First-principles data

PBEsol gives triclinic Cu2Ir2S5O (No. 1) a cell volume V (10 atoms) of 156.8 Å³ and a volume per atom of 15.68 Å³.

PET-OMat-S+D3(BJ) (machine-learned potential) predicts that tetragonal ZnCd4S5 (No. 119) has a volume of the conventional unit cell of 479.0 Å³ and a number of formula units Z of 2.

PBEsol gives triclinic InAsS3Se (No. 1) a unit cell volume (Z = 1) of 155.0 Å³ and a volume per atom of 25.83 Å³.

LDA predicts that rhombohedral InNa2SbI6 (No. 146) has a unit cell volume (hexagonal axes) of 1096 Å³ and a number of atoms in the cell of 30.

SevenNet-l3i5+D3(BJ) (machine-learned potential) gives rhombohedral COS (No. 160) a volume of the unit cell (hexagonal axes, Z = 3) of 189.3 Å³ and a volume per atom of 21.03 Å³.

r2SCAN predicts that orthorhombic Rh5Nb2 (No. 65) has a unit cell volume of 410.5 Å³ and a number of formula units Z of 4.

HSEsol gives cubic Na2CsAs (No. 225) a unit cell volume (Z = 4) of 444.9 Å³.

HSE06 gives tetragonal Sn2Mg2Sr (No. 139) a unit-cell volume (10 atoms) of 291.7 Å³.

vdW-DF2 gives 1T-PtS2 (P-3m1) a conventional cell volume (Z = 1) of 64.14 Å³ and a volume per atom of 21.38 Å³.

r2SCAN predicts that Ca5Al2Ge2N8 (Pbcn) has a conventional cell volume (68 atoms) of 914.6 Å³.

HSE06 gives FrKBr2 (R-3m) a volume of the unit cell (hexagonal axes) of 532.4 Å³ and a number of atoms in the cell of 12.

PBEsol gives Zn2SSe (P3m1) a conventional cell volume (4 atoms) of 82.84 Å³ and a volume per atom of 20.71 Å³.

r2SCAN+rVV10 gives triclinic Zn2Se4O9 (No. 2) a cell volume V (Z = 2) of 417.9 Å³.

PBEsol predicts that orthorhombic ordered Sn0.125Ge0.25Si0.625 (No. 38) has a cell volume V of 356.5 Å³ and a number of atoms in the cell of 16.

MACE-MPA-0 (machine-learned potential) gives monoclinic NbYO4 (No. 13) a conventional cell volume (12 atoms) of 152.8 Å³.

r2SCAN+rVV10 predicts that orthorhombic TlI has a unit cell volume (Z = 4) of 305.6 Å³ and a volume per atom of 38.20 Å³.

PET-OMat-S (machine-learned potential) predicts that tetragonal Cu4Pt5W (No. 123) has a cell volume of 141.7 Å³ and a number of atoms in the cell of 10.

MACE-MPA-0 (machine-learned potential) predicts that MgCd2O3 (P3m1) has a cell volume V (Z = 2) of 184.7 Å³ and a volume per atom of 15.39 Å³.

LDA gives tetragonal MgCa2NP (No. 123) a volume of the unit cell (Z = 1) of 89.35 Å³ and a volume per atom of 17.87 Å³.

PBEsol gives tetragonal Li2HCl (No. 123) a volume of the unit cell of 53.31 Å³ and a number of formula units Z of 1.

r2SCAN predicts that GeSi8C (R3m) has a cell volume V (hexagonal axes) of 552.9 Å³ and a number of formula units Z of 3.

PBEsol predicts that Pd2AsP3 (P1) has a volume of the conventional unit cell (6 atoms) of 103.4 Å³.

r2SCAN0 gives orthorhombic NiCa15O16 (No. 71) a unit cell volume of 853.1 Å³ and a number of atoms in the cell of 64.

r2SCAN+D3(BJ) predicts that trigonal ordered PtS1.5Te0.5 (No. 156) has a volume of the conventional unit cell (6 atoms) of 120.1 Å³.